When tetragonal InGaAl2Sb4 (P-4m2) is calculated with PBEsol+D3, the formation energy from the elements is -0.09 eV/atom.
We ran DFT-PBEsol on orthorhombic Mg2CdZnSe3S (Amm2) and found that its formation energy from the elements is -0.94 eV/atom.
We ran rVV10 on monoclinic SnGeTi2O6 (Pm) and found that its formation energy from the elements is -2.46 eV/atom.
We ran r2SCAN+rVV10 on rhombohedral Ba2PdAl (R3m) and found that its formation energy from the elements is -0.44 eV/atom.
We ran r2SCAN-L on γ-copper monochloride and found that its formation energy from the elements is -0.50 eV/atom. As measured, it has a formation enthalpy of -34.3 kcal/mol, or -0.744 eV/atom (291 K).
When triclinic ReC12As3N12F32 (P1) is calculated with DFT (r2SCAN), the formation energy from the elements is -1.33 eV/atom.
When tetragonal IrAgZn2 (P4/mmm) is calculated with DFT (r2SCAN), the formation energy from the elements is -0.16 eV/atom.
We ran DFT-PBEsol on hexagonal Ni3AuInBi (P-6m2) and found that its formation energy from the elements is 0.25 eV/atom.
We ran r2SCAN+D4 on tetragonal HoAu2 (I4/mmm) and found that its formation energy from the elements is -0.95 eV/atom.
We ran r2SCAN+rVV10 on tetragonal VSiTe (P4/nmm) and found that its formation energy from the elements is -0.37 eV/atom.
We ran r2SCAN+rVV10 on trigonal BaPa2S6 (P-31m) and found that its formation energy from the elements is -1.95 eV/atom.
When hexagonal CaMnGe3 (P63/mmc) is calculated with DFT (r2SCAN), the formation energy from the elements is -0.34 eV/atom.
We ran r2SCAN+rVV10 on monoclinic KTa2Te4 (C2/m) and found that its formation energy from the elements is -0.61 eV/atom.
We ran MACE-MPA-0 (machine-learned potential) on orthorhombic RhCu6 (Fmmm) and found that its formation energy from the elements is 0.07 eV/atom.
We ran SevenNet-l3i5 (machine-learned potential) on rhombohedral WTi5ZrN7 (R3m) and found that its formation energy from the elements is -1.48 eV/atom.
When cubic K2LiYI6 (Fm-3m) is calculated with DFT (r2SCAN), the formation energy from the elements is -1.71 eV/atom.